DFT results

Ba2Pd6AlB [R-3m] by r2SCAN → unscreened plasma frequency 3.27 eV, Fermi-surface rms average of vF 4.38 ×10⁵ m/s, ρλ 21.7 ×10⁻¹⁶ Ω m², lowest free-carrier plasma energy 2.57 eV, ωp,max 3.57 eV, ρλ product along the best axis 18.9 ×10⁻¹⁶ Ω m²
NdCrOSe2 [C2/m] by r2SCAN → unscreened plasma frequency 0.70 eV, Fermi-surface rms average of vF 2.15 ×10⁵ m/s, ρλ 277 ×10⁻¹⁶ Ω m², lowest free-carrier plasma energy 0.49 eV, ωp,max 0.86 eV, ρλ product along the best axis 233 ×10⁻¹⁶ Ω m²
ordered Ta0.5Nb0.5O2 [P2/c] by r2SCAN → unscreened plasma frequency 1.15 eV, Fermi-surface rms average of vF 2.27 ×10⁵ m/s, ρλ 88.5 ×10⁻¹⁶ Ω m², lowest free-carrier plasma energy 0.91 eV, ωp,max 1.49 eV, ρλ product along the best axis 52.5 ×10⁻¹⁶ Ω m²
TiPt6Zn5 [C2/m] by r2SCAN → unscreened plasma frequency 4.23 eV, Fermi-surface rms average of vF 6.32 ×10⁵ m/s, ρλ 18.8 ×10⁻¹⁶ Ω m², lowest free-carrier plasma energy 3.41 eV, ωp,max 5.45 eV, ρλ product along the best axis 12.8 ×10⁻¹⁶ Ω m²
La2Zn [C2/m] by r2SCAN → unscreened plasma frequency 2.89 eV, Fermi-surface rms average of vF 3.25 ×10⁵ m/s, ρλ 20.3 ×10⁻¹⁶ Ω m², lowest free-carrier plasma energy 2.83 eV, ωp,max 2.98 eV, ρλ product along the best axis 19.1 ×10⁻¹⁶ Ω m²
CuZn8 [I4/mmm] by r2SCAN → unscreened plasma frequency 9.52 eV, Fermi-surface rms average of vF 12.9 ×10⁵ m/s, ρλ 7.37 ×10⁻¹⁶ Ω m², lowest free-carrier plasma energy 9.37 eV, ωp,max 9.81 eV, ρλ product along the best axis 6.97 ×10⁻¹⁶ Ω m²
La2AgZn [Fm-3m] by r2SCAN → unscreened plasma frequency 4.22 eV, Fermi-surface rms average of vF 4.03 ×10⁵ m/s, ρλ 13.4 ×10⁻¹⁶ Ω m²
NiIrPt2 [Cmmm] by r2SCAN → unscreened plasma frequency 7.42 eV, Fermi-surface rms average of vF 6.38 ×10⁵ m/s, ρλ 6.04 ×10⁻¹⁶ Ω m², lowest free-carrier plasma energy 6.83 eV, ωp,max 8.12 eV, ρλ product along the best axis 5.28 ×10⁻¹⁶ Ω m²
La2MgAu3Sn4 [P-4m2] by r2SCAN → unscreened plasma frequency 3.71 eV, Fermi-surface rms average of vF 6.58 ×10⁵ m/s, ρλ 26.0 ×10⁻¹⁶ Ω m², lowest free-carrier plasma energy 1.73 eV, ωp,max 4.38 eV, ρλ product along the best axis 19.1 ×10⁻¹⁶ Ω m²
YbAl3AmO7 [Cmm2] by r2SCAN → unscreened plasma frequency 0.22 eV, Fermi-surface rms average of vF 0.14 ×10⁵ m/s, ρλ 151 ×10⁻¹⁶ Ω m², lowest free-carrier plasma energy 0.10 eV, ωp,max 0.29 eV, ρλ product along the best axis 96.6 ×10⁻¹⁶ Ω m²
FrAuTl2 [Cmcm] by r2SCAN → unscreened plasma frequency 3.60 eV, Fermi-surface rms average of vF 5.17 ×10⁵ m/s, ρλ 20.7 ×10⁻¹⁶ Ω m², lowest free-carrier plasma energy 2.11 eV, ωp,max 4.23 eV, ρλ product along the best axis 14.7 ×10⁻¹⁶ Ω m²
Y4Ni2InSi4 [C2/m] by r2SCAN → unscreened plasma frequency 2.42 eV, Fermi-surface rms average of vF 3.80 ×10⁵ m/s, ρλ 33.9 ×10⁻¹⁶ Ω m², lowest free-carrier plasma energy 1.91 eV, ωp,max 2.83 eV, ρλ product along the best axis 26.0 ×10⁻¹⁶ Ω m²
MgAg2Sb [I4/mmm] by r2SCAN → unscreened plasma frequency 5.76 eV, Fermi-surface rms average of vF 10.2 ×10⁵ m/s, ρλ 16.1 ×10⁻¹⁶ Ω m², lowest free-carrier plasma energy 4.98 eV, ωp,max 7.06 eV, ρλ product along the best axis 11.6 ×10⁻¹⁶ Ω m²
ScAg2Al [P63/mmc] by r2SCAN → unscreened plasma frequency 4.33 eV, Fermi-surface rms average of vF 4.88 ×10⁵ m/s, ρλ 13.9 ×10⁻¹⁶ Ω m², lowest free-carrier plasma energy 3.46 eV, ωp,max 4.70 eV, ρλ product along the best axis 12.4 ×10⁻¹⁶ Ω m²
HfCu2Zn [P6_3/mmc] by r2SCAN → unscreened plasma frequency 4.36 eV, Fermi-surface rms average of vF 4.84 ×10⁵ m/s, ρλ 13.1 ×10⁻¹⁶ Ω m², lowest free-carrier plasma energy 3.17 eV, ωp,max 4.84 eV, ρλ product along the best axis 10.8 ×10⁻¹⁶ Ω m²
Ru4Rh2Pt3 [C2/m] by r2SCAN → unscreened plasma frequency 5.52 eV, Fermi-surface rms average of vF 4.12 ×10⁵ m/s, ρλ 7.30 ×10⁻¹⁶ Ω m², lowest free-carrier plasma energy 5.27 eV, ωp,max 5.77 eV, ρλ product along the best axis 6.69 ×10⁻¹⁶ Ω m²
Zr2Pt2In [P4/mbm] by r2SCAN → unscreened plasma frequency 4.21 eV, Fermi-surface rms average of vF 5.56 ×10⁵ m/s, ρλ 16.3 ×10⁻¹⁶ Ω m², lowest free-carrier plasma energy 2.78 eV, ωp,max 6.14 eV, ρλ product along the best axis 8.32 ×10⁻¹⁶ Ω m²
La2TaN3 [C2/c] by r2SCAN → unscreened plasma frequency 1.75 eV, Fermi-surface rms average of vF 3.60 ×10⁵ m/s, ρλ 60.1 ×10⁻¹⁶ Ω m², lowest free-carrier plasma energy 1.08 eV, ωp,max 2.22 eV, ρλ product along the best axis 39.3 ×10⁻¹⁶ Ω m²
SrAgZn2Al [Imm2] by r2SCAN → unscreened plasma frequency 5.76 eV, Fermi-surface rms average of vF 7.43 ×10⁵ m/s, ρλ 11.8 ×10⁻¹⁶ Ω m², lowest free-carrier plasma energy 5.10 eV, ωp,max 6.16 eV, ρλ product along the best axis 10.3 ×10⁻¹⁶ Ω m²
Sr2Au2Al [C2/c] by r2SCAN → unscreened plasma frequency 3.59 eV, Fermi-surface rms average of vF 4.68 ×10⁵ m/s, ρλ 19.3 ×10⁻¹⁶ Ω m², lowest free-carrier plasma energy 2.81 eV, ωp,max 4.56 eV, ρλ product along the best axis 12.2 ×10⁻¹⁶ Ω m²
Sc2RuZn3 [R-3m] by r2SCAN → unscreened plasma frequency 4.58 eV, Fermi-surface rms average of vF 4.83 ×10⁵ m/s, ρλ 11.7 ×10⁻¹⁶ Ω m², lowest free-carrier plasma energy 3.92 eV, ωp,max 4.87 eV, ρλ product along the best axis 10.3 ×10⁻¹⁶ Ω m²
MnAuSb2 [Pm] by r2SCAN → unscreened plasma frequency 6.85 eV, Fermi-surface rms average of vF 9.60 ×10⁵ m/s, ρλ 10.6 ×10⁻¹⁶ Ω m², lowest free-carrier plasma energy 6.36 eV, ωp,max 7.26 eV, ρλ product along the best axis 9.63 ×10⁻¹⁶ Ω m²
MgV2Ni9 [P4/mmm] by r2SCAN → unscreened plasma frequency 1.99 eV, Fermi-surface rms average of vF 2.70 ×10⁵ m/s, ρλ 41.6 ×10⁻¹⁶ Ω m², lowest free-carrier plasma energy 1.74 eV, ωp,max 2.11 eV, ρλ product along the best axis 37.5 ×10⁻¹⁶ Ω m²
EuPaAs2 [R-3m] by r2SCAN+rVV10 → unscreened plasma frequency 1.28 eV, Fermi-surface rms average of vF 1.36 ×10⁵ m/s, ρλ 44.8 ×10⁻¹⁶ Ω m², lowest free-carrier plasma energy 1.05 eV, ωp,max 1.38 eV, ρλ product along the best axis 38.9 ×10⁻¹⁶ Ω m²
V12AuSi3 [Pmmm] by r2SCAN → unscreened plasma frequency 1.81 eV, Fermi-surface rms average of vF 1.17 ×10⁵ m/s, ρλ 20.0 ×10⁻¹⁶ Ω m², lowest free-carrier plasma energy 1.79 eV, ωp,max 1.84 eV, ρλ product along the best axis 18.5 ×10⁻¹⁶ Ω m²
IrCu7Zn4 [P-1] by r2SCAN → unscreened plasma frequency 5.04 eV, Fermi-surface rms average of vF 6.40 ×10⁵ m/s, ρλ 13.3 ×10⁻¹⁶ Ω m², lowest free-carrier plasma energy 4.13 eV, ωp,max 5.64 eV, ρλ product along the best axis 10.7 ×10⁻¹⁶ Ω m²
Ba3Zn9In2 [Immm] by r2SCAN → unscreened plasma frequency 3.41 eV, Fermi-surface rms average of vF 4.75 ×10⁵ m/s, ρλ 22.4 ×10⁻¹⁶ Ω m², lowest free-carrier plasma energy 2.87 eV, ωp,max 3.67 eV, ρλ product along the best axis 18.4 ×10⁻¹⁶ Ω m²
CaYCu3 [Cmcm] by r2SCAN → unscreened plasma frequency 4.28 eV, Fermi-surface rms average of vF 4.76 ×10⁵ m/s, ρλ 14.4 ×10⁻¹⁶ Ω m², lowest free-carrier plasma energy 3.86 eV, ωp,max 4.85 eV, ρλ product along the best axis 11.5 ×10⁻¹⁶ Ω m²
telluronevskite (Bi3TeSe2) by r2SCAN+rVV10 → unscreened plasma frequency 0.40 eV, Fermi-surface rms average of vF 3.01 ×10⁵ m/s, lowest free-carrier plasma energy 0.09 eV, ωp,max 0.49 eV, ρλ product along the best axis 704 ×10⁻¹⁶ Ω m²
Ta3Ga7 [C2/m] by r2SCAN → unscreened plasma frequency 3.19 eV, Fermi-surface rms average of vF 4.43 ×10⁵ m/s, ρλ 23.7 ×10⁻¹⁶ Ω m², lowest free-carrier plasma energy 2.85 eV, ωp,max 3.62 eV, ρλ product along the best axis 19.7 ×10⁻¹⁶ Ω m²
Sc6Cu5 [Immm] by r2SCAN → unscreened plasma frequency 3.17 eV, Fermi-surface rms average of vF 3.29 ×10⁵ m/s, ρλ 17.2 ×10⁻¹⁶ Ω m², lowest free-carrier plasma energy 2.02 eV, ωp,max 4.17 eV, ρλ product along the best axis 10.0 ×10⁻¹⁶ Ω m²
Rh2IrS6 [C2/m] by r2SCAN → unscreened plasma frequency 1.75 eV, Fermi-surface rms average of vF 2.69 ×10⁵ m/s, ρλ 45.9 ×10⁻¹⁶ Ω m², lowest free-carrier plasma energy 1.33 eV, ωp,max 2.24 eV, ρλ product along the best axis 30.1 ×10⁻¹⁶ Ω m²